With r2SCAN+rVV10 and r2SCAN, we obtain for α-TiNBr (space group Pmmn) a strongest infrared line of 407 cm-1, a strongest infrared line's intensity of 3469 km/mol, a total infrared intensity of 7039 km/mol and a highest polar longitudinal frequency of 735 cm-1.
Calculations on the strontium aluminum niobium oxide Sr4AlNbO8 (space group P21/c, monoclinic) with r²SCAN yield a strongest infrared line of 653 cm-1, a strongest infrared line's intensity of 1463 km/mol, a total infrared intensity of 11955 km/mol and a highest polar longitudinal frequency of 815 cm-1.
With r²SCAN, we obtain for the sodium erbium selenide NaErSe2 (space group R-3m, rhombohedral) a strongest infrared line of 141 cm-1, a strongest infrared line's intensity of 539 km/mol, a total infrared intensity of 868 km/mol and a highest polar longitudinal frequency of 222 cm-1.
Calculations on alpha-Ce(SO4)2·4H2O with r2SCAN+rVV10 and r2SCAN yield a strongest infrared line of 3289 cm-1, a strongest infrared line's intensity of 11196 km/mol, a total infrared intensity of 35936 km/mol and a highest polar longitudinal frequency of 3473 cm-1.
With r2SCAN+rVV10 and r2SCAN, we obtain for the magnesium cadmium selenide Mg3CdSe4 (space group P-43m, cubic) a strongest infrared line of 279 cm-1, a strongest infrared line's intensity of 1576 km/mol, a total infrared intensity of 1995 km/mol and a highest polar longitudinal frequency of 333 cm-1.